Simulation summary

NbPd2Au6 (space group C2/m); r2SCAN; hull distance: 49 meV atom⁻¹; atomization energy per atom: 4.04 eV per atom; DOS(E_F): 0.61 per eV per atom; γ_bare: 12.96 mJ/(mol K²); ρ: 16.25 g/cc; E_form (SOC): -0.145 eV per atom